DFT results

Sc₇Sn₃C₂ in Cmmm, No. 65
functional: r²SCAN
distance between the nearest scandium and carbon atoms: 2.23 Å
distance between the nearest scandium and tin atoms: 3.07 Å

Tl₂InGaBr₄ in P2/m, No. 10
functional: r2SCAN+rVV10
distance between the nearest gallium and bromine atoms: 3.16 Å
distance between the nearest indium and bromine atoms: 3.24 Å
distance between the nearest thallium and bromine atoms: 3.26 Å

C₄H₁₆Fe₃N₄Se₄ in C2/c, No. 15
functional: r2SCAN+rVV10
distance between the nearest nitrogen and hydrogen atoms: 1.02 Å
distance between the nearest hydrogen and carbon atoms: 1.09 Å
distance between the nearest nitrogen and iron atoms: 2.16 Å
distance between the nearest iron and selenium atoms: 2.35 Å

La₈Sn₅As in I-4, No. 82
functional: r²SCAN
distance between the nearest lanthanum and arsenic atoms: 3.13 Å
distance between the nearest lanthanum and tin atoms: 3.23 Å

MgAuZn₃ in P2₁/m, No. 11
functional: r²SCAN
NN Zn–Zn separation: 2.57 Å
distance between the nearest gold and zinc atoms: 2.59 Å
distance between the nearest magnesium and gold atoms: 2.67 Å

MnFeF₅·2H₂O in Imma, No. 74
functional: r2SCAN+U
distance between the nearest oxygen and hydrogen atoms: 0.97 Å
distance between the nearest hydrogen and fluorine atoms: 1.84 Å
distance between the nearest iron and fluorine atoms: 1.93 Å
distance between the nearest manganese and fluorine atoms: 2.11 Å

hexagonal RbZnF₃
functional: r²SCAN
distance between the nearest zinc and fluorine atoms: 2.01 Å
distance between the nearest rubidium and fluorine atoms: 2.90 Å

Sr₆PuO₈ in Fm-3m, No. 225
functional: r2SCAN+U
distance between the nearest plutonium and oxygen atoms: 2.25 Å
distance between the nearest strontium and oxygen atoms: 2.57 Å

Mg8Zn2Ga in C2/m
functional: r²SCAN
distance between the nearest magnesium and zinc atoms: 2.73 Å
distance between the nearest magnesium and gallium atoms: 2.82 Å

Pb3Fe2F12 in P-1
functional: r2SCAN+U
distance between the nearest iron and fluorine atoms: 1.90 Å
distance between the nearest lead and fluorine atoms: 2.35 Å

Rh₆B₃As in P2₁/m, No. 11
functional: r²SCAN
distance between the nearest rhodium and boron atoms: 2.08 Å
distance between the nearest rhodium and arsenic atoms: 2.43 Å

Y₃Mg₃Pt₂Au in P-62m, No. 189
functional: r²SCAN
distance between the nearest magnesium and gold atoms: 2.75 Å
distance between the nearest magnesium and platinum atoms: 2.84 Å
distance between the nearest yttrium and platinum atoms: 3.02 Å

Cs4Rb2SbAs in P-6m2
functional: r2SCAN+rVV10
distance between the nearest rubidium and arsenic atoms: 3.59 Å
distance between the nearest rubidium and antimony atoms: 3.59 Å
NN Cs–Cs separation: 3.74 Å
distance between the nearest cesium and arsenic atoms: 3.78 Å

LaNiRhSnP in P4/nmm, No. 129
functional: r²SCAN
distance between the nearest nickel and phosphorus atoms: 2.21 Å
distance between the nearest rhodium and phosphorus atoms: 2.49 Å
distance between the nearest nickel and tin atoms: 2.65 Å
distance between the nearest lanthanum and phosphorus atoms: 3.13 Å

NaCr(SO₄)₂ in P-3, No. 147
functional: r2SCAN+U
distance between the nearest sulfur and oxygen atoms: 1.45 Å
distance between the nearest chromium and oxygen atoms: 1.97 Å
distance between the nearest sodium and oxygen atoms: 2.79 Å

La₂ICl₅ in Pm, No. 6
functional: r2SCAN+rVV10
distance between the nearest lanthanum and chlorine atoms: 2.88 Å
distance between the nearest lanthanum and iodine atoms: 3.29 Å

Li₅PS₄Cl₂ in Amm2, No. 38
functional: r²SCAN
distance between the nearest phosphorus and sulfur atoms: 2.05 Å
distance between the nearest lithium and chlorine atoms: 2.31 Å

Be₂MnCl₆ in C2/c, No. 15
functional: r2SCAN+U
distance between the nearest beryllium and chlorine atoms: 2.02 Å
distance between the nearest manganese and chlorine atoms: 2.39 Å

AgMgVO₄ in I-4, No. 82
functional: r²SCAN
distance between the nearest vanadium and oxygen atoms: 1.71 Å
distance between the nearest magnesium and oxygen atoms: 1.95 Å
distance between the nearest silver and oxygen atoms: 2.35 Å

CaSe₂O₆ in P2₁/c, No. 14
functional: r²SCAN
distance between the nearest selenium and oxygen atoms: 1.62 Å
distance between the nearest calcium and oxygen atoms: 2.28 Å

trigonal Co₃B₇O₁₃Cl boracite
functional: r2SCAN+U
distance between the nearest boron and oxygen atoms: 1.37 Å
distance between the nearest cobalt and oxygen atoms: 2.03 Å
distance between the nearest cobalt and chlorine atoms: 2.52 Å

CoVO₃ in P-1, No. 2
functional: r2SCAN+U
distance between the nearest vanadium and oxygen atoms: 1.78 Å
distance between the nearest cobalt and oxygen atoms: 2.00 Å

NaEuPO4 in Cmcm
functional: r²SCAN
distance between the nearest phosphorus and oxygen atoms: 1.53 Å
distance between the nearest sodium and oxygen atoms: 2.41 Å
distance between the nearest europium and oxygen atoms: 2.47 Å

Y₇Rh₂Se₂ in Imm2, No. 44
functional: r²SCAN
distance between the nearest yttrium and rhodium atoms: 2.80 Å
distance between the nearest yttrium and selenium atoms: 2.98 Å

Sm₂Bi₂Ti₃O₁₂ in I4/mmm, No. 139
functional: r²SCAN
distance between the nearest titanium and oxygen atoms: 1.78 Å
distance between the nearest bismuth and oxygen atoms: 2.28 Å
distance between the nearest samarium and oxygen atoms: 2.46 Å

TlP2IO8 in C2/m
functional: r²SCAN
distance between the nearest phosphorus and oxygen atoms: 1.48 Å
distance between the nearest iodine and oxygen atoms: 2.06 Å
distance between the nearest thallium and oxygen atoms: 2.93 Å

Sc₃RhIr₂ in P-3m1, No. 164
functional: r²SCAN
distance between the nearest scandium and iridium atoms: 2.77 Å
distance between the nearest scandium and rhodium atoms: 2.78 Å

La₂CoSi₂ in C2/m, No. 12
functional: r²SCAN
distance between the nearest cobalt and silicon atoms: 2.30 Å
distance between the nearest lanthanum and silicon atoms: 2.95 Å

Ag5CuSe4 in Immm
functional: r²SCAN
distance between the nearest copper and selenium atoms: 2.49 Å
distance between the nearest silver and selenium atoms: 2.59 Å

LaIn4SnS8 in R3m
functional: r2SCAN+rVV10
distance between the nearest indium and sulfur atoms: 2.55 Å
distance between the nearest tin and sulfur atoms: 2.61 Å
distance between the nearest lanthanum and sulfur atoms: 2.91 Å

scheelite-type ErCrO₄
functional: r2SCAN+U
distance between the nearest chromium and oxygen atoms: 1.71 Å
distance between the nearest erbium and oxygen atoms: 2.30 Å

Ca₂Ni₄GaSi₃ in P-4m2, No. 115
functional: r²SCAN
distance between the nearest nickel and silicon atoms: 2.31 Å
distance between the nearest nickel and gallium atoms: 2.38 Å
distance between the nearest calcium and nickel atoms: 3.04 Å